DFT results

| compound | space group | system | functional | result |
|---|---|---|---|---|
| Cs2Ge2Se5 | C2/c | (010) surface, ending in Se over 2 Se, from the bulk band edges | r2SCAN+rVV10 | surface electron affinity χ 3.02 eV |
| orthorhombic ZnCaSrSbP | Cmc21 | holes in the valence band | HSE06 + spin-orbit coupling | thermopower at 600 K for a doping level of 1e+18 cm⁻³ 428 uV/K; thermopower at 600 K for a doping level of 1e+19 cm⁻³ 241 uV/K; thermopower at 600 K for a doping level of 1e+20 cm⁻³ 91 uV/K |